| compound | space group | functional | mean net atomic charge of Ti from Bader analysis [e] | mean net atomic charge of Nb from Bader analysis [e] | mean net atomic charge of V from Bader analysis [e] | mean net atomic charge of B from Bader analysis [e] |
|---|---|---|---|---|---|---|
| Ti2Nb2VB6 | Cmmm | r2SCAN | 1.40 | 0.92 | 1.30 | -0.99 |